First-principles data

We ran r2SCAN meta-GGA on Sr2Mg(OH)6 (space group P2_1/c, No. 14) and found that its hole effective mass m_h* at 18° from the (100) normal is 3.0 m0, its hole effective mass along the b axis is 5.2 m0 and its hole band mass in a direction inclined at 18° to [001] is 14 m0.
We ran r2SCAN meta-GGA on ScAgCuGa (space group F-43m) and found that its frequency of the lowest Γ-point optical mode (negative values denote imaginary frequencies) is 106.4 cm^-1.
When Li7AlGe2P6 (space group P1, No. 1) is calculated with r²SCANh, the net magnetization is 0.0 μ_B/atom.
When olivine-type Mg2SiS4 (at a temperature of 300 K) is calculated with r2SCAN meta-GGA, the median free path ℓ of the phonons that carry heat is 29 nm, the median phonon group velocity (heat-carrying modes) is 3.5 km s⁻¹ and the median relaxation time τ of the heat carriers is 7.4 ps.
When Ca4Bi2O (space group I4/mmm, No. 139) (under +4.5% shear between [100] and [001]) is calculated with EV93 (remark: doubtful), the direction-averaged optical dielectric constant is 11.47 and the directionally averaged long-wavelength refractive index is 3.386.
When S replacing P in tetragonal cadmium diphosphide (Wyckoff 8b, (x, y, z) = (0.02, 0.02, 0.63)) is calculated with r²SCAN with HSE06 band edges, the free-to-bound emission linewidth at 300 K (hole capture in charge state 0) is 0.47 eV.
We ran r2SCAN meta-GGA on Zr6CrRu5 (space group Immm, No. 71) and found that its plasma frequency ω_p is 3.54 eV, its root-mean-square Fermi velocity is 4.27 ×10⁵ m/s, its product of electrical resistivity ρ and carrier mean free path λ is 20.3 ×10⁻¹⁶ Ω m², its minimum plasma frequency is 3.43 eV, its largest principal value of ω_p is 3.65 eV and its ρλ product along the best axis is 18.2 ×10⁻¹⁶ Ω m².
When KAg3ZrSe4 (space group P-43m, No. 215) (under uniaxial strain of +1.6% in the [110] direction) is calculated with DFT (PBEsol), the frequency of the lowest Γ-point optical mode (negative values denote imaginary frequencies) is 41.44 cm^-1.
When Rb2CeO3 (space group Cmc2_1, No. 36) is calculated with HSE06 hybrid DFT, the cell volume per atom is 22 Å³ per atom.
When breathing pyrochlore LiGaCr4O8 is calculated with r²SCAN+U shifted to the HSE06 gap, the static refractive index n(0) is 2.04, the electronic part of the relative permittivity (ε_el) is 4.15, the real refractive index (589 nm) is 2.08, the Abbe coefficient is 33, the photon energy hν at the 1 per micron onset of direct absorption is 4.74 eV and the calculated blueshift of the absorption onset from the bandgap is 0.33 eV.
We ran r2SCAN meta-GGA on RbK2Zn2F7 (space group I4/mmm, No. 139) (at a temperature of 300 K) and found that its ω at 50% κ_ph accumulation (100 nm grains) is 69 cm^-1 and its ω at 90% κ_ph accumulation (100 nm grains) is 243 cm^-1.
When AgAuF (space group P3m1) is calculated with r2SCAN meta-GGA, the (ρλ)_max (worst transport axis) is 94.1 ×10⁻¹⁶ Ω m².
When Fe(C4H4N8)(SCN)2·2H2O (space group P-1, No. 2) is calculated with r²SCAN+rVV10, the root-mean-square displacement of hydrogen atoms along a at 298 K is 0.164 angstrom, the u_rms(H) along b at 298 K is 0.204 angstrom, the r.m.s. amplitude of thermal vibration of H along the c-axis at T = 298 K is 0.181 angstrom, the root-mean-square displacement of sulfur atoms along a at 298 K is 0.131 angstrom, the u_rms(S) along b at 298 K is 0.177 angstrom and the r.m.s. amplitude of thermal vibration of S along the c-axis at T = 298 K is 0.139 angstrom.
When AgAu4Zn10 (space group R-3m, No. 166) is calculated with r2SCAN meta-GGA, the (ρλ)_max (worst transport axis) is 11.8 ×10⁻¹⁶ Ω m².
We ran r2SCAN meta-GGA on LiTiO2 (space group Pmmn, No. 59) and found that its average 700–1350 nm optical absorption per particle volume for a small spherical nanoparticle in water is 7.2 μm² per μm³ and its average 400–700 nm optical absorption per particle volume for a small spherical nanoparticle in water is 30.2 μm² per μm³.
We ran r2SCAN meta-GGA on Ag5Au2Zn5 (space group C2/m) and found that its interband part of Im ε(ω) at a photon energy of 3 eV is 9.1 and its interband part of Im ε(ω) at a photon energy of 5 eV is 3.5.